Calculations on CaGeTe2 [#227] with hybrid DFT (HSE06) yield an energy relative to the R-3m order of 0.664 meV/atom. Calculations on CaHfN2 [#74] (P-1 ordered phase) with hybrid DFT (HSE06) (remark: doubtful: it includes the strain energy of another functional's geometry) yield an energy relative to the R-3m order of 184.9 meV/atom.